DFT results

Formula & Space group & Functional & net magnetization [μB per atom] \\
\hline
natrochalcite-type Mo2Ni2NaO10H3 & - & r²SCAN+U & 0.00 \\
TlCr(SO4)2 & C2/m & r²SCAN+U & 0.00 \\